First-principles data

When PdCu$_2$Al$_3$ (#123) is calculated with EAM (force field) (remark: doubtful: it relaxed to a cell whose proportions differ from the given one's by over 8%), the conventional cell volume (Z = 1) is 91.41 Å³.

When wurtzite AlN (#186) is calculated with DFT-r2SCAN, the cell volume is 41.56 Å³, the number of formula units Z is 2 and the volume per atom is 10.39 Å³.

We ran DFT-PBEsol on Cu$_3$In$_2$ScO$_6$ (#12) and found that its unit-cell volume (Z = 2) is 319.7 Å³.

When Ca$_2$PdGe$_3$ (#69) is calculated with DFT-r2SCAN, the unit cell volume (Z = 8) is 1056 Å³ and the volume per atom is 21.99 Å³.

When Ag2CuSn (P21/m) is calculated with PET-OMAD-S (machine-learned potential), the cell volume is 133.8 Å³ and the number of atoms in the cell is 8.

When BaSn$_3$O$_4$ (#190) is calculated with DFT-r2SCAN, the unit cell volume is 312.2 Å³ and the number of atoms in the cell is 16.

When KScHf$_2$O$_6$ (#38) is calculated with DFT-PBEsol, the unit cell volume is 273.4 Å³ and the number of formula units Z is 2.

We ran HSE06+D3 on In2GeSiSe2 (R3m) and found that its cell volume (hexagonal axes) is 461.2 Å³ and its number of formula units Z is 3.

When body-centered tetragonal In is calculated with DFT-PBEsol, the unit cell volume is 51.96 Å³, the number of atoms in the cell is 2 and the volume per atom is 25.98 Å³.

When YPdGe (#216) is calculated with DFT (LDA), the cell volume (Z = 4) is 247.2 Å³.

We ran DFT-r2SCAN on CdAl4Sb4S (R3m) and found that its cell volume V (hexagonal axes) is 862.1 Å³, its number of formula units Z is 3 and its volume per atom is 28.74 Å³.

We ran r2SCAN+rVV10 on Hg$_2$BrF$_2$ (#2) and found that its cell volume V is 202.3 Å³ and its number of formula units Z is 2.

We ran rev-vdW-DF2 on BiS$_2$ (#12) and found that its unit cell volume is 576.0 Å³, its number of formula units Z is 8 and its volume per atom is 24.00 Å³.

We ran r2SCAN+rVV10 on KY$_2$AgTe$_4$ (#63) and found that its cell volume is 1022 Å³ and its number of atoms in the cell is 32.

We ran DFT-HSE06 on BaAuO$_2$ (#12) and found that its cell volume V (Z = 2) is 186.3 Å³ and its volume per atom is 23.29 Å³.

We ran DFT-r2SCAN on NaGa$_2$ (#74) and found that its unit cell volume is 243.5 Å³ and its number of formula units Z is 4.